Calculated properties

According to r²SCAN, the (010) surface plane of Cu3PSe3S in Cm (terminated by CuSe over CuSe, from the bulk band edges) has a surface EA of 5.1 eV. According to r²SCAN, TiTaCrCo in F-43m has an unscreened Drude plasma energy of 3.16 eV, an energy of the lowest plasmon mode of 10.63 eV, an αs (opaque sample) of 39 %, a VLT (10 nm film) of 13 % and an interband ε2 averaged over 800–2500 nm of 51. According to r²SCAN, the (20-23) surface plane of WAlC2 in P63/mmc has a specific surface energy of 1.8 J m⁻². According to HSE, PbCd5Se6 in R3 has an a of 7.726 Å, a c-axis length of 21.28 Å, a ρ_calc of 5.629 g/cm^3 and an average nearest-neighbour interatomic distance of 2.673 Å.